Computed values

| Crystal | Space group | Theory | Remark | Result | experimental value |
|---|---|---|---|---|---|
| cesium thallium selenide CsTlSe₄ | Cm, #8 | r2SCAN shifted to the HSE06 gap+SOC | - | electronic permittivity 32.3; refractive index at 589 nm 3.12; birefringence at long wavelengths 5.730; birefringence at 589 nm 2.751; onset of direct absorption at 1 per μm 0.32 eV | - |
| YCuZnP2 | P3m1 | HSE06 | - | electronic permittivity 13.3; refractive index 3.65; birefringence 0.166; reflectance below the gap 0.324; electronic polarisability 17.0 Å³ per formula unit | - |
| BaTeO₃ | P2₁/m, #11 | r2SCAN | - | electronic permittivity 3.64; ionic permittivity 9.45; refractive index 1.91; birefringence 0.154; reflectance below the gap 0.098; electronic polarisability 10.5 Å³ per formula unit | - |
| RbGaCr2O8 | C2/m | HSE06 | - | electronic permittivity 3.10; refractive index 1.76; birefringence 0.123; reflectance below the gap 0.076; electronic polarisability 18.4 Å³ per formula unit | - |
| Bi₂InO₄F | C2/m, #12 | HSE06 | - | electronic permittivity 5.08; refractive index 2.25; birefringence 0.146; reflectance below the gap 0.149; electronic polarisability 15.5 Å³ per formula unit | - |
| bismuth oxide Bi₂O₃ | P4̄2₁c, #114 | r2SCAN | - | electronic permittivity 5.71; lowest optical vibration 30 cm⁻¹; highest vibration at Γ, with the longitudinal shift 646 cm⁻¹; lowest polar vibration 48 cm⁻¹; width of negative permittivity between 30 and 330 cm⁻¹ 18 cm⁻¹ | - |
| Lu2Mo4O15 | P21/c | HSE06 | - | electronic permittivity 3.35; refractive index 1.83; birefringence 0.049; reflectance below the gap 0.086; electronic polarisability 33.9 Å³ per formula unit | - |
| Ag3Br2Cl3 | Cm | r2SCAN+rVV10 shifted to the HSE06 gap | - | electronic permittivity 28.8; birefringence at long wavelengths 5.765; birefringence at 589 nm 1.369; onset of direct absorption at 1 per μm 0.44 eV; computed onset above band gap 0.05 eV | - |
| cadmium manganese oxide Cd₂Mn₃O₈ | C2/m, #12 | r2SCAN+U and HSE06 | - | electronic permittivity 5.57; ionic permittivity 7.60; refractive index 2.36; birefringence 0.371; reflectance below the gap 0.164; electronic polarisability 21.1 Å³ per formula unit | - |
| Ba₃B₂N₄ | P2₁2₁2₁, #19 | r2SCAN | - | electronic permittivity 4.20; ionic permittivity 11.9; refractive index 2.05; birefringence 0.135; reflectance below the gap 0.118; electronic polarisability 21.5 Å³ per formula unit | - |
| Er₂SiO₄S | Cmce, #64 | HSE06 | - | electronic permittivity 3.96; refractive index 1.99; birefringence 0.074; reflectance below the gap 0.109; electronic polarisability 13.1 Å³ per formula unit | - |
| titanium tin oxide Ti₇Sn₃O₂₀ | Cmmm, #65 | r2SCAN | has imaginary modes | electronic permittivity 5.93; refractive index 2.44; birefringence 0.179; reflectance below the gap 0.175; electronic polarisability 48.6 Å³ per formula unit; highest polar longitudinal frequency 788 cm-1 | - |
| barium bismuth gallium oxide BaBiGaO₄ | P2₁/m, #11 | HSE06 | - | electronic permittivity 3.51; refractive index 1.87; birefringence 0.022; reflectance below the gap 0.093; electronic polarisability 13.8 Å³ per formula unit | - |
| sanbornite (BaSi₂O₅) | - | HSE06 | - | electronic permittivity 2.56; refractive index 1.60; birefringence 0.026; reflectance below the gap 0.053; electronic polarisability 9.87 Å³ per formula unit | refractive index 1.617 (sanbornite (β, orthorhombic), at 589 nm, single value for biaxial crystal) |
| cadmium zinc oxide CdZn₂O₃ | Cc, #9 | HSE06 | - | electronic permittivity 4.15; refractive index 2.04; birefringence 0.013; reflectance below the gap 0.116; electronic polarisability 9.61 Å³ per formula unit | - |
| cesium yttrium zinc telluride CsYZnTe₃ | Cmcm, #63 | HSE06 | - | electronic permittivity 5.86; refractive index 2.42; birefringence 0.377; reflectance below the gap 0.173; electronic polarisability 31.5 Å³ per formula unit | - |
| SrCaMgAsP | Cmc2₁, #36 | r2SCAN and r2SCAN+rVV10 | - | electronic permittivity 7.34; ionic permittivity 6.88; refractive index 2.71; birefringence 0.042; reflectance below the gap 0.212; electronic polarisability 20.8 Å³ per formula unit | - |
| neodymium magnesium ruthenium oxide Nd₂MgRuO₆ | P2₁/c, #14 | HSE06 | - | electronic permittivity 4.75; refractive index 2.18; birefringence 0.024; reflectance below the gap 0.138; electronic polarisability 16.0 Å³ per formula unit | - |
| SrCaSi₂P₄ | I4̄, #82 | HSE06 | - | electronic permittivity 8.24; refractive index 2.87; birefringence 0.166; reflectance below the gap 0.234; electronic polarisability 30.2 Å³ per formula unit | - |
| GaVO4 | C2/m | r2SCAN+U | - | electronic permittivity 4.13; lowest optical vibration 72 cm⁻¹; highest vibration at Γ, with the longitudinal shift 1075 cm⁻¹; largest principal refractive index 2.06; largest principal Born charge of V 4.57 e | - |
| La3NSe3 | Pnma | r2SCAN and r2SCAN+rVV10 | - | electronic permittivity 7.00; ionic permittivity 12.4; refractive index 2.65; birefringence 0.016; reflectance below the gap 0.204; electronic polarisability 29.3 Å³ per formula unit | - |
| barium niobium oxide Ba₃NbO₆ | P1, #1 | r2SCAN and HSE06 | - | electronic permittivity 4.17; ionic permittivity 17.4; refractive index 2.04; birefringence 0.300; reflectance below the gap 0.117; electronic polarisability 21.5 Å³ per formula unit | - |
| strontium molybdenum fluoride SrMoF₆ | R3̄, #148 | HSE06 | - | electronic permittivity 2.09; refractive index 1.45; birefringence 0.022; reflectance below the gap 0.033; electronic polarisability 8.80 Å³ per formula unit | - |
| 6R-PbI2 | R-3m | HSE06 | - | electronic permittivity 5.39; refractive index 2.32; birefringence 0.306; reflectance below the gap 0.158; electronic polarisability 18.1 Å³ per formula unit | PbI2 (P-3m1): electronic permittivity 6.1 (in the basal plane, infrared reflectivity), refractive index 2.7 |